{"compound": "NiCu4Al2", "space_group": "R3m", "method": "EAM (force field)", "remark": "doubtful: it relaxed to a cell whose proportions differ from the given one's by over 8%", "unit cell volume (hexagonal axes) [Å³]": 275.8, "number of formula units Z": 3, "volume per atom [Å³]": 13.13}
{"compound": "Sc4HC2SbO", "space_group": "P6_3mc", "method": "r²SCAN", "unit cell volume [Å³]": 258.5, "number of atoms in the cell": 18}
{"compound": "Ba16Ga8TaNb7O48", "space_group": "Fm-3m", "method": "r²SCAN", "unit cell volume (320 atoms) [Å³]": 4195}
{"compound": "Ga2TeSe", "space_group": "P6_3mc", "method": "r2SCAN+D3(BJ)", "unit cell volume [Å³]": 220.0, "number of formula units Z": 2}
{"compound": "SrZnOSe", "space_group": "R3m", "method": "rev-vdW-DF2", "unit cell volume (hexagonal axes, 12 atoms) [Å³]": 250.7}
{"compound": "beta1-trinickel silicide", "method": "GFN1-xTB (tight binding)", "unit cell volume [Å³]": 50.63, "number of formula units Z": 1}
{"compound": "Sc2GaN3", "space_group": "I4/mmm", "method": "r²SCAN", "unit cell volume (Z = 2) [Å³]": 130.7, "volume per atom [Å³]": 10.90}
{"compound": "Ba4Se3Te", "space_group": "I4/mmm", "method": "WC", "unit cell volume [Å³]": 593.5, "number of formula units Z": 2}
{"compound": "Li2MgSiS2Te2", "space_group": "C2", "method": "SG4", "unit cell volume (16 atoms) [Å³]": 382.9}
{"compound": "hexagonal close-packed platinum", "method": "vdW-DF-cx", "unit cell volume (2 atoms) [Å³]": 30.32}
{"compound": "Cu7Si", "space_group": "Fm-3m", "method": "HSE06", "unit cell volume (32 atoms) [Å³]": 381.9, "volume per atom [Å³]": 11.94}
{"compound": "FeRuAl6", "space_group": "Pmn21", "method": "PBEsol", "unit cell volume [Å³]": 258.8, "number of atoms in the cell": 16}
{"compound": "GeP3 (germanium triphosphide)", "space_group": "R-3m", "method": "PET-MAD-S 1.6 (machine-learned potential)", "unit cell volume (hexagonal axes) [Å³]": 429.1, "number of atoms in the cell": 24}
{"compound": "CoNi2Si2", "space_group": "I4/mmm", "method": "r²SCAN", "unit cell volume [Å³]": 123.8, "number of atoms in the cell": 10}
{"compound": "Ba2GeNAs", "space_group": "P2_1/m", "method": "PBEsol", "unit cell volume [Å³]": 258.9, "number of formula units Z": 2, "volume per atom [Å³]": 25.89}
{"compound": "Na4MgCo2O7", "space_group": "C2", "method": "r2SCAN+U", "unit cell volume (Z = 2) [Å³]": 383.0}
{"compound": "Pb2CSn", "space_group": "Ama2", "method": "PET-OMAD-S (machine-learned potential)", "unit cell volume [Å³]": 408.5, "number of formula units Z": 4, "volume per atom [Å³]": 25.53}
{"compound": "MgBeZnTe3", "space_group": "P3m1", "method": "PET-MAD-S 1.6 (machine-learned potential)", "unit cell volume (6 atoms) [Å³]": 168.8}
{"compound": "PtAlIn", "space_group": "P4/nmm", "method": "r²SCAN", "unit cell volume (6 atoms) [Å³]": 116.6}
{"compound": "Ag2GaAlS4", "space_group": "Aem2", "method": "PBEsol", "unit cell volume [Å³]": 672.0, "number of formula units Z": 4}
{"compound": "AgZn2MnS4", "space_group": "I-42m", "method": "r²SCAN", "unit cell volume (16 atoms) [Å³]": 329.0}
{"compound": "ZnPb3Te4", "space_group": "P-43m", "method": "r²SCAN", "unit cell volume [Å³]": 340.2, "number of atoms in the cell": 8, "volume per atom [Å³]": 42.53}
{"compound": "KSr5Ru3Ta2O18", "space_group": "R3", "method": "r²SCAN", "unit cell volume (hexagonal axes) [Å³]": 1111, "number of formula units Z": 3, "volume per atom [Å³]": 12.77}
{"compound": "InGa3PAs2Sb", "space_group": "P1", "method": "PET-OMAD-S (machine-learned potential)", "unit cell volume [Å³]": 197.1, "number of formula units Z": 1, "volume per atom [Å³]": 24.64}